Calculated properties

monoclinic C₁₂H₈BrFO in Cc by r2SCAN+rVV10 -> electric field gradient Vzz at O 17.9 ×10²¹ V/m², asymmetry parameter η of the O EFG tensor 0.77, abs(CQ) for O 11.1 MHz, highest-frequency O NQR line 3.04 MHz, electric field gradient Vzz at Br 73.3 ×10²¹ V/m², asymmetry parameter η of the Br EFG tensor 0.07